Simulation summary

Calculations on Cu1 Ga2 Hf2 [P4/mbm, no. 127] with PET-OMAD-S (machine-learned potential) yield a volume of the conventional unit cell (10 atoms) of 167.7 Å³.
Calculations on Ge1 P1 Ta2 [Pc, no. 7] with MACE-MPA-0 (machine-learned potential) yield a unit cell volume (8 atoms) of 133.0 Å³.
Calculations on AuCuSO [R3m] with r2SCAN meta-GGA yield a unit-cell volume (hexagonal axes) of 211.4 Å³ and a number of formula units Z of 3.
With PET-OMat-S (machine-learned potential), we obtain for In3 N4 Sc1 [Pc, no. 7] a unit cell volume of 251.4 Å³ and a number of formula units Z of 2.